With r2SCAN+rVV10, we obtain for Al0.6Si0.32B0.08O0.664N0.664 glass (remark: a learned potential made the glass) a Born effective charge averaged over Al atoms of 2.74 e, a Born effective charge averaged over B atoms of 1.93 e, a Born effective charge averaged over N atoms of -2.26 e, a Born effective charge averaged over O atoms of -1.97 e and a Born effective charge averaged over Si atoms of 3.13 e.
Calculations on 40.7ZrO2·29.4HfO2·13Nb2O5·16.9SrO glass with r2SCAN+rVV10 (remark: a learned potential made the glass) yield a Born effective charge averaged over Hf atoms of 4.95 e, a Born effective charge averaged over Nb atoms of 5.65 e, a Born effective charge averaged over O atoms of -2.45 e, a Born effective charge averaged over Sr atoms of 2.72 e and a Born effective charge averaged over Zr atoms of 5.09 e.